As measured, unstrained SiC (cubic, F-43m) has a smallest direct gap of 6.0 eV (300 K).
Task: estimate the GFN1-xTB (tight binding) result for 2H-SiC (space group P63mc) (-0.8% biaxial strain in the (11-20) plane).
Answer: calculated direct gap Eg,dir 4.254 eV